BaSr<sub>2</sub>RhIn (space group P4/mmm) was studied in r²SCAN, where its rhodium electric field gradient (EFG) asymmetry parameter equals 0.00, its electric field gradient V<sub>zz</sub> at In equals -26.7 ×10²¹ V/m², its indium electric field gradient (EFG) asymmetry parameter equals 0.00, its absolute value of the nuclear quadrupole coupling constant of indium equals 499 MHz and its highest NQR transition frequency for In equals 83.1 MHz.